Au2Cu in I4/mmm, (001) surface, 17.2 Å film by SevenNet-0 (machine-learned potential) -> surface energy 0.70 J/m2
BeSiF6 in R-3, (11-20) surface by DFT (r2SCAN) -> surface energy 0.42 J/m2